Computed values

When tetragonal Zn₂PtO₄ in P4₁22 is calculated with r2SCAN meta-GGA, the total magnetic moment per formula unit is 0.00 μB.

We ran DFT-LDA on rocksalt holmium nitride (remark: other calculations of this phase find no net moment) and found that its net moment m per formula unit is 4.00 μB.

We ran DFT (PBEsol) on Fe5Sn4Si in P4/mmm and found that its total magnetic moment is 0.43 μB per formula unit.

We ran r2SCAN meta-GGA on tetragonal CsCoO₂ in P4/nmm (remark: not the ground state) and found that its net moment per formula unit is 4.0 μB.

When monoclinic MgMnCr₅Te₈ in C2/m is calculated with r2SCAN meta-GGA, the net magnetic moment is 23.00 μB per formula unit.

When orthorhombic C₅H₅CuN₃O₅ in Pnma is calculated with r2SCAN+rVV10, the magnetic moment is 0.00 μB per formula unit.

We ran r2SCAN meta-GGA on tetragonal manganese gallium nitride in P4/mmm and found that its magnetic moment is 0.00 μB per formula unit.

When orthorhombic Fe₂PtCo in Pmmm is calculated with DFT (PBE) (remark: another spin order may be lower), the magnetic moment is 7.28 μB per formula unit.